## hexagonal SrNi₆Ga₄ (space group P6̄m2, hexagonal)
DFT (r2SCAN) results
elastic constant C11: 191 GPa
elastic constant C12: 103 GPa
elastic constant C13: 100 GPa
elastic constant C33: 187 GPa
elastic constant C44: 55.9 GPa

## triclinic Ag₂InSn₂ (space group P1̄, triclinic)
DFT (r2SCAN) results
occupation n_4d per Ag atom: 9.8
occupied Ag 4d band centre relative to EF: -5.15 eV
occupation n_5s per In atom: 1.4
occupied In 5s band centre relative to EF: -5.25 eV
occupation n_5p per In atom: 2.1
occupied In 5p band centre relative to EF: -3.30 eV

## Ba2VO4 (space group P21/c)
r2SCAN+U results
pressure derivative of the band gap: -2.8 meV/GPa
calculated band gap volume deformation potential: 0.19 eV
calculated direct-gap volume deformation potential aV: 0.19 eV
relative change in magnetic moment per unit volumetric strain, (dM/M)/(dV/V): 0.14
bulk modulus: 67.4 GPa

## KPaPuS4 (space group Imma)
r2SCAN+rVV10 results
average Bader volume of K: 22.3 Å^3
average Bader volume of Pa: 21.0 Å^3
average Bader volume of Pu: 21.6 Å^3
average Bader volume of S: 35.6 Å^3